First-principles data

- CuMn3F8 [P1]: r2SCAN+U total magnetic moment 0.00 μB per formula unit
- LuLaFe4 [F-43m]: r2SCAN+rVV10 (remark: another spin order may be lower) net moment 8.03 μB per formula unit
- BaAg4O3 [Ibam]: r2SCAN meta-GGA total magnetic moment 0.00 μB/formula unit
- Bi2Se3 [C2/c]: r2SCAN+rVV10 total magnetic moment 0.00 μB/formula unit